Computed values

Within DFT-r2SCAN, Y4Fe3In16 (P4/mmm) is found to have a states at the Fermi level of 0.40 per eV per atom.

Within DFT-r2SCAN, Co2MoNb3 (Fmm2) is found to have a states at the Fermi level of 0.80 per eV per atom.

Ga16Ni3Sc4 (P4/mmm) was studied in DFT-r2SCAN, where its states at the Fermi level equals 0.26 per eV per atom.

BaIn2Sn (P2_1/m) was studied in DFT-r2SCAN, where its states at the Fermi level equals 0.36 per eV per atom.

NbVWMo (F-43m) was studied in DFT-r2SCAN, where its states at the Fermi level equals 0.72 per eV per atom.

Pd2ScZn (I4/mmm) was studied in DFT-r2SCAN, where its states at the Fermi level equals 0.37 per eV per atom.

Ca5OSb3 (I4/mcm) was studied in r2SCAN+rVV10, where its states at the Fermi level equals 0.33 per eV per atom.

AuCd2La (Cmcm) was studied in DFT-r2SCAN, where its states at the Fermi level equals 0.51 per eV per atom.

In2Mg3Rh2 (R-3m) was studied in DFT-r2SCAN, where its states at the Fermi level equals 0.43 per eV per atom.

Within DFT-r2SCAN, CoRh3Sb4 (Pm) is found to have a states at the Fermi level of 0.39 per eV per atom.

Fe3Ga4V9 (Pm) was studied in DFT-r2SCAN, where its states at the Fermi level equals 0.63 per eV per atom.

CuSc2 (Cmcm) was studied in DFT-r2SCAN, where its states at the Fermi level equals 0.97 per eV per atom.